Calculated properties

## Cu2CdSnTeS3 in I-42m, random solid solution
r²SCAN+rVV10 results
average Cu–Te nearest-neighbor distance: 2.57 angstrom
average Cu–S nearest-neighbor distance: 2.31 angstrom
average Cd–Te nearest-neighbor distance: 2.78 angstrom
average Cd–S nearest-neighbor distance: 2.55 angstrom
average Sn–Te nearest-neighbor distance: 2.73 angstrom
average Sn–S nearest-neighbor distance: 2.46 angstrom

## Cu2CdSnTe2S2 in I-42m, random alloy
r²SCAN+rVV10 results
average Cu–Te nearest-neighbor distance: 2.58 angstrom
average Cu–S nearest-neighbor distance: 2.30 angstrom
average Cd–Te nearest-neighbor distance: 2.80 angstrom
average Cd–S nearest-neighbor distance: 2.57 angstrom
average Sn–Te nearest-neighbor distance: 2.76 angstrom
average Sn–S nearest-neighbor distance: 2.48 angstrom

## SnxHf1−xSe2 (x = 0.63) in P-3m1, random solid solution
r²SCAN+rVV10 results
average Sn–Se nearest-neighbor distance: 2.71 angstrom
average Hf–Se nearest-neighbor distance: 2.69 angstrom

## MgxZn1−xSe (x = 0.75) in P63mc, random solid solution
r²SCAN+rVV10 results
average Mg–Se nearest-neighbor distance: 2.56 angstrom
average Zn–Se nearest-neighbor distance: 2.47 angstrom

## Ge0.75Fe0.25Se2 in I-42d, random alloy
r²SCAN+rVV10 results
average Ge–Se nearest-neighbor distance: 2.37 angstrom
average Fe–Se nearest-neighbor distance: 2.33 angstrom

## ZnxMg1−xTiO3 (x = 0.5) in R-3, random solid solution
r2SCAN meta-GGA results
average Zn–O nearest-neighbor distance: 2.12 angstrom
average Mg–O nearest-neighbor distance: 2.10 angstrom

## CuAl(Te1−xSex)2 (x = 0.75) in I-42d, random solid solution
r²SCAN+rVV10 results
average Cu–Te nearest-neighbor distance: 2.54 angstrom
average Cu–Se nearest-neighbor distance: 2.42 angstrom
average Al–Te nearest-neighbor distance: 2.59 angstrom
average Al–Se nearest-neighbor distance: 2.41 angstrom